{"formula": "Bi4I2O8ScYb", "sg": "I4/mmm", "xc": "TM", "remark": "doubtful: it includes the strain energy of another functional's geometry", "mixing enthalpy with respect to P4/mmm YbBi2O4I and P4/mmm ScBi2O4I [meV atom⁻¹]": -7.560}